Calculated properties

| compound | method | areal energy density of the interface [J m-2] |
|---|---|---|
| Y3Au2 on a ZnTe (001) substrate | r2SCAN meta-GGA | -0.93 |
| HfNi2Si2 on a diamond (100) substrate | r2SCAN meta-GGA | 3.87 |
| HfGe2 on a c-BN (001) substrate | r2SCAN meta-GGA | 1.48 |
| Pd2Ge on BP(110) | r2SCAN meta-GGA | 1.92 |
| Ta5Si3 on a Si (100) substrate, with interfacial H | r2SCAN meta-GGA | 1.56 |
| YPb3 on a SiGe (100) substrate | r2SCAN meta-GGA | 0.10 |
| LaSi on Si(001), with segregated Bi | r2SCAN meta-GGA | 0.57 |
| Rh on a H-terminated diamond (111) substrate | r2SCAN meta-GGA | 1.39 |